{"formula": "Rb2CeCuF8 (rubidium cerium copper fluoride)", "sg": "P-1", "xc": "r2SCAN+U", "total magnetic moment per formula unit [μB]": 1.00}
{"formula": "Ba2EuNiTa2O9", "sg": "P3m1", "xc": "r2SCAN+U", "remark": "the magnetic order is undecided", "total magnetic moment per formula unit [μB]": 0.00}
{"formula": "LaPaB8 (lanthanum protactinium boride)", "sg": "P42/mnm", "xc": "r²SCAN", "total magnetic moment per formula unit [μB]": 0.00}
{"formula": "tantalum monoxide (TaO)", "sg": "Pm-3m", "xc": "r²SCAN", "total magnetic moment per formula unit [μB]": 0.00}
{"formula": "CoOsP (cobalt osmium phosphide)", "sg": "Pnma", "xc": "r²SCAN", "total magnetic moment per formula unit [μB]": 1.6}
{"formula": "Ag3BiSe4", "sg": "C2/m", "xc": "r2SCAN+rVV10", "total magnetic moment per formula unit [μB]": 0.00}
{"formula": "Be11Si2B6", "sg": "C222", "xc": "PBE", "total magnetic moment per formula unit [μB]": 0.00}
{"formula": "L10 PtFe", "sg": "P4/mmm", "xc": "r²SCAN", "remark": "not the ground state", "total magnetic moment per formula unit [μB]": 0.00}
{"formula": "RbLi4F5 (rubidium lithium fluoride)", "sg": "Amm2", "xc": "PBE", "total magnetic moment per formula unit [μB]": 0.00}
{"formula": "ZrTe", "sg": "P-6m2", "xc": "r2SCAN+rVV10", "total magnetic moment per formula unit [μB]": 0.00}
{"formula": "TaV2Si", "sg": "P42/mmc", "xc": "r²SCAN", "total magnetic moment per formula unit [μB]": 0.00}
{"formula": "Zr-Ta-Tc compound ZrTa2Tc3", "sg": "P-3m1", "xc": "r²SCAN", "total magnetic moment per formula unit [μB]": 0.00}
{"formula": "Ni5Sb4O15", "sg": "P-3", "xc": "r²SCAN", "total magnetic moment per formula unit [μB]": 0.00}
{"formula": "Fe5B2P", "sg": "I4/mcm", "xc": "PBE", "total magnetic moment per formula unit [μB]": 8.50}
{"formula": "magnesium titanate (MgTiO3)", "sg": "P21/c", "xc": "r²SCAN", "total magnetic moment per formula unit [μB]": 0.00}
{"formula": "Mn3ZnN (manganese zinc nitride)", "sg": "Pm-3m", "xc": "PBEsol", "remark": "the magnetic order is undecided", "total magnetic moment per formula unit [μB]": 0.85}
{"formula": "RbLi6Se3 (rubidium lithium selenide)", "sg": "R-3m", "xc": "r²SCAN", "total magnetic moment per formula unit [μB]": 0.00}
{"formula": "Sc3Co4Pd2In2Sn", "sg": "Immm", "xc": "r²SCAN", "total magnetic moment per formula unit [μB]": 0.00}
{"formula": "Ca2MnWO6", "sg": "P21/c", "xc": "r2SCAN+U", "total magnetic moment per formula unit [μB]": 0.00}
{"formula": "Nb-Fe-Zn compound Nb2FeZn3", "sg": "R-3m", "xc": "r²SCAN", "total magnetic moment per formula unit [μB]": 0.00}
{"formula": "CoMn2S3", "sg": "C2", "xc": "r2SCAN+rVV10", "total magnetic moment per formula unit [μB]": 2.00}
{"formula": "CaHf2N3 (calcium hafnium nitride)", "sg": "P63/mmc", "xc": "r2SCAN+rVV10", "total magnetic moment per formula unit [μB]": 0.00}
{"formula": "Pt-Ni compound PtNi2", "sg": "Immm", "xc": "PBEsol", "total magnetic moment per formula unit [μB]": 1.73}
{"formula": "Hg2AuSbF6", "sg": "P-31m", "xc": "r2SCAN+rVV10", "total magnetic moment per formula unit [μB]": 0.00}